LDA gives NiPt (space group R-3m) a total spin moment of 0.89 μB/formula unit.